indium niobium oxide (In2NbO5) (space group Pbcn, orthorhombic) | r2SCAN | cell volume V 880.0 Å³ | number of formula units Z 8 | volume per atom 13.75 Å³
lanthanum tungsten oxide (LaWO4) (space group C2/c, monoclinic) | MACE-MPA-0 (machine-learned potential) | cell volume V (24 atoms) 339.4 Å³
chalcopyrite cadmium silicon diarsenide | rev-vdW-DF2 | volume of the unit cell (16 atoms) 387.7 Å³ | volume per atom 24.23 Å³
intermetallic BaBi3 (space group Pm-3m, cubic) | r2SCAN+rVV10 | unit cell volume (4 atoms) 133.3 Å³
strontium hafnium titanium oxide (Sr2HfTiO6) (space group Pmm2, orthorhombic) | PET-OMAD-S (machine-learned potential) | conventional cell volume 129.1 Å³ | number of formula units Z 1 | volume per atom 12.91 Å³
Zn2CdSeTe2 (space group P2, monoclinic) | HSE06 | unit cell volume (Z = 1) 155.7 Å³
intermetallic TiMo3Co8 (space group P-4m2, tetragonal) | EAM (force field) | unit-cell volume (Z = 1) 156.7 Å³ | volume per atom 13.06 Å³
iron silver fluoride (FeAg3F7) (space group Cmmm, orthorhombic) | SCAN+rVV10 | volume of the unit cell (22 atoms) 300.7 Å³
PdIn4 (space group C2/m) | PBEsol | unit cell volume (Z = 2) 225.2 Å³
Zr2Zn2GaAl (space group P-6m2) | HSE06 | cell volume 104.4 Å³ | number of formula units Z 1 | volume per atom 17.39 Å³
NaCl-type plutonium antimonide | r2SCAN | unit-cell volume (8 atoms) 253.1 Å³ | volume per atom 31.64 Å³
bismuth manganese gallium oxide (BiMnGaO5) (space group Pbam, orthorhombic) | r2SCAN+U | unit cell volume (32 atoms) 369.0 Å³ | volume per atom 11.53 Å³
RbKHgO2 (space group I4mm) | PBEsol | cell volume V (10 atoms) 227.3 Å³
intermetallic CoNiCu2 (space group P4mm, tetragonal) | PBE | volume of the unit cell 45.68 Å³ | number of atoms in the cell 4 | volume per atom 11.42 Å³
rutile TiO2 (space group P42/mnm) | HSE06 | unit cell volume (6 atoms) 61.80 Å³ | volume per atom 10.30 Å³
Rh (elemental rhodium) (space group R-3m, rhombohedral) | HSE06 | unit cell volume (hexagonal axes, 9 atoms) 121.8 Å³
Cd2Hg2SeTe3 (space group P1) | r2SCAN | conventional cell volume 541.9 Å³ | number of formula units Z 2 | volume per atom 33.87 Å³
intermetallic BaAu2Sn (space group R-3m, rhombohedral) | MS-PBEl | volume of the unit cell (hexagonal axes, 12 atoms) 334.5 Å³
Cu2GeO3 (space group P-1, triclinic) | r2SCAN | cell volume 140.0 Å³ | number of formula units Z 2
Pb5SSe4 (space group R-3m) | PBE | volume of the conventional unit cell (hexagonal axes) 880.7 Å³ | number of formula units Z 3
PbTe (lead monotelluride) (space group P6_3/mmc, hexagonal) | r2SCAN | unit cell volume (Z = 2) 141.8 Å³
bismuth indium telluride (BiInTe2) (space group R-3m, rhombohedral) | r2SCAN+rVV10 | volume of the unit cell (hexagonal axes, 12 atoms) 393.6 Å³
V2Ti2CN3 (space group R-3m, rhombohedral) | r2SCAN | conventional cell volume (hexagonal axes) 220.4 Å³ | number of atoms in the cell 24
palladium gold tin arsenide (Pd4AuSnAs2) (space group Immm, orthorhombic) | HSE06 | cell volume V (Z = 2) 271.3 Å³ | volume per atom 16.95 Å³
Li2SnF6 (lithium hexafluorostannate) (space group P-31m, trigonal) | PET-MAD-S 1.6 (machine-learned potential) | unit cell volume 95.36 Å³ | number of atoms in the cell 9
Ir3O8 (space group R-3) | r2SCAN | cell volume (hexagonal axes) 351.8 Å³ | number of atoms in the cell 33 | volume per atom 10.66 Å³
Al2AsSb (space group P-4m2) | optB88-vdW | unit cell volume 89.58 Å³ | number of atoms in the cell 4 | volume per atom 22.40 Å³
LiVO3 (space group R-3) | MACE-MPA-0 (machine-learned potential) | unit cell volume (hexagonal axes, 30 atoms) 308.9 Å³
intermetallic Sr2Rh3Pt (space group R-3m, rhombohedral) | r2SCAN | cell volume V (hexagonal axes) 344.5 Å³ | number of formula units Z 3
cobalt hafnium tantalum silicide (Co4HfTaSi4) (space group Cmmm, orthorhombic) | HSE06 | unit-cell volume 252.5 Å³ | number of formula units Z 2
KTlCdSnS4 (space group I222) | OFR2 | conventional cell volume (Z = 2) 397.6 Å³
indium aluminum nitride (In4AlN5) (space group R3m, rhombohedral) | PET-OMAD-S (machine-learned potential) | volume of the unit cell (hexagonal axes) 434.7 Å³ | number of formula units Z 3